First-principles data

DFT (r2SCAN) run on zincblende BN, diffusion of interstitial Ar, charge state 0 (remark: this method missed its lab check) finished: energy barrier for migration in three dimensions = 1.23 eV
r²SCAN on a learned potential's paths run on ScNbO4 (C2/m, no. 12), Sc vacancy diffusion, ion charge: 3, path: the easiest finished: migration energy barrier = 1.83 eV
HSE06 on a learned potential's paths run on inverse spinel Zn2SnO4 (Imma, no. 74), Zn vacancy diffusion, ion charge: 2, path: the easiest finished: migration energy barrier = 0.20 eV
RPA+ on HSE06's orbitals run on Si, vacancy-mediated C diffusion on the Si sublattice, charge state -1, unpaired electrons: 1 (remark: The program warned of gap_may_close and lost_moment; this method missed its lab check) finished: energy barrier for migration in three dimensions = 2.69 eV
DFT (r2SCAN) run on MgO, vacancy-mediated F diffusion on the O sublattice, charge state +3 (remark: The guest and the vacancy have formal charges of one sign, so they may repel, and be kept together only by the definition; this method missed its lab check) finished: energy barrier for migration in three dimensions = 1.60 eV
r²SCAN on a learned potential's paths run on rocksalt CdO, O vacancy diffusion, ion charge: -2, path: the easiest finished: migration energy barrier = 1.30 eV
RPA+ on r²SCAN's orbitals run on zincblende ZnS, diffusion of interstitial Si, charge state 0 (remark: At the highest saddle the closed shell isn't the lowest electronic state; r2SCAN's gap at that k-point is only 0.32 eV in one structure, and the RPA is unsure at small gaps; this method missed its lab check) finished: energy barrier for migration in three dimensions = 0.74 eV
RPA+ on HSE06's orbitals run on β-Ga2O3, vacancy-mediated Mg diffusion on the Ga sublattice, charge state -4 (remark: The guest and the vacancy have formal charges of one sign, so they may repel, and be kept together only by the definition; this method missed its lab check) finished: diffusion barrier along [0 1 0] = 1.96 eV
RPA+ on HSE06's orbitals run on GaSb, diffusion of interstitial In, charge state +1 (remark: HSE06's gap at that k-point is only 0.45 eV in one structure, and the RPA is unsure at small gaps) finished: energy barrier for migration in three dimensions = 1.38 eV
r²SCAN on a learned potential's paths run on rocksalt MgS, diffusion of interstitial Mg, ion charge: 2, path: the easiest finished: migration energy barrier = 0.57 eV
CCSD(T) embedded in RPA+ run on AlN, diffusion of interstitial P, charge state -1 (remark: this method missed its lab check) finished: energy barrier for migration in three dimensions = 1.49 eV
HSE06 on a learned potential's paths run on calcium ferrite-type CaAl2O4 (Pnma, no. 62), diffusion of interstitial Ca, ion charge: 2, path: the easiest finished: migration energy barrier = 2.77 eV
DFT (r2SCAN) run on zincblende BAs, diffusion of interstitial Ti, charge state 0, unpaired electrons: 2 (remark: this method missed its lab check) finished: energy barrier for migration in three dimensions = 2.93 eV
DFT (r2SCAN) run on GaAs, vacancy-mediated P diffusion on the As sublattice, charge state +1 finished: 3D migration energy barrier Em = 2.58 eV, maximum saddle-point energy of jumps in which the solute moves = 2.58 eV
RPA+ on HSE06's orbitals run on ZnO, vacancy-mediated Ca diffusion on the Zn sublattice, charge state -2 (remark: this method missed its lab check) finished: energy barrier for diffusion within the (0 0 1) plane = 1.29 eV
RPA+ on HSE06's orbitals run on Ge, diffusion of interstitial Mo, charge state 0 (remark: At the highest saddle the closed shell isn't the lowest electronic state; If the spin changes on the way, to 2 unpaired electrons, the barrier in r2SCAN in the smaller cell could be as low as 0.80 eV; If the spin changes on the way, to 4 unpaired electrons, the barrier in r2SCAN could be as low as 0.80 eV; If the spin changes on the way, to 4 unpaired electrons, the barrier in HSE06 could be as low as 0.87 eV; The program warned of gap_may_close) finished: energy barrier for migration in three dimensions = 1.41 eV
RPA+ on HSE06's orbitals run on α-quartz GeO2, vacancy-mediated S diffusion on the O sublattice, charge state +2 (remark: this method missed its lab check) finished: diffusion barrier along [0 0 1] = 2.95 eV
CCSD(T) embedded in RPA+ run on diamond-cubic C, diffusion of interstitial Na, charge state +1 finished: energy barrier for migration in three dimensions = 2.09 eV
hybrid DFT (HSE06) run on GaP, vacancy-mediated Hf diffusion on the Ga sublattice, charge state -2 finished: 3D migration energy barrier Em = 2.19 eV, maximum saddle-point energy of jumps in which the solute moves = 0.44 eV
DFT (r2SCAN) run on hcp Ti, diffusion of interstitial C finished: migration energy barrier Em parallel to the (0 0 1) plane = 1.98 eV, activation barrier for 3D migration (upper bound) = 2.06 eV
CCSD(T) embedded in RPA+ run on β-Si3N4, diffusion of interstitial Sn, charge state 0 (remark: this method missed its lab check) finished: diffusion barrier along [0 0 1] = 0.10 eV
RPA+ on HSE06's orbitals run on InP, Ga migration by the interstitial mechanism, zinc-blende, charge +3 finished: energy barrier for migration in three dimensions = 1.40 eV
DFT (r2SCAN) run on garnet Y3Al5O12, diffusion of interstitial He, charge state 0 finished: migration energy barrier along the [1 -1 1] direction = 1.14 eV, activation barrier for 3D migration (upper bound) = 1.39 eV
HSE06 on a learned potential's paths run on ordered AlSb0.75As0.25 (P-43m, no. 215), Al vacancy diffusion, ion charge: 3, path: the easiest finished: migration energy barrier = 1.77 eV